Rb3SnP3S8 [Cmcm] was studied in r2SCAN meta-GGA, where its mass per unit volume equals 2.76 g/cm³, its energy relative to competing phases equals 42 meV per atom and its atomization energy per atom equals 3.41 eV atom⁻¹.
TbSc4S5 [I4/m] was studied in linear response in r2SCAN, where its r2SCAN electron-phonon coupling strength equals 1.00.
Li4OsO5 [I4/m] was studied in r2SCAN meta-GGA, where its calculated electronic band gap equals 0.5 eV.
Cs2ScF5 [P4/mmm] was studied in r2SCAN meta-GGA, where its bulk modulus B equals 23 GPa.
Cd2AsCl2 [P2_1/c] was studied in r2SCAN meta-GGA, where its bulk modulus B equals 35 GPa.
nickeline (NiAs) (uniaxial [0001] strain of -0.75%) was studied in DFT (PBEsol), where its lowest q = 0 optical phonon frequency ν_opt (minus sign if imaginary) equals 113.1 1/cm.
Within r2SCAN+U, Li2ZnMo2O5 [Cm] is found to have a net magnetic moment μ of 0.0 μB per atom.
Li6PCl3 [P3m1] was studied in time-dependent LDA, where its position of the main maximum of −Im(1/ε) in TD-DFT equals 16.9 eV.
Within r2SCAN+rVV10, Cs6Na2Te [Fm-3m] is found to have a calculated electronic band gap of 0.0 eV.
tetragonal ZnF2 ((001)-plane biaxial strain: +3%) was studied in DFT (PBEsol), where its energy relative to the unstrained structure equals 7.326 meV per atom and its average in-plane stress (tensile positive) equals 3.679 GPa.
rock salt PbS (relaxed from the rocksalt structure) was studied in DFT (PBEsol), where its bulk modulus B equals 60 GPa. Experimentally, PbS (Fm-3m) has a bulk modulus of 52.88 GPa (galena, 298 K).
rock-salt CaS [Fm-3m] (+2.4% uniaxial strain along [001], other dimensions held) was studied in DFT (PBE), where its directionally averaged hole effective mass (harmonic mean) equals 0.506 m_0, its energy relative to the unstrained structure equals 4.790 meV per atom and its σ (uniaxial, tension positive) equals 2.619 GPa.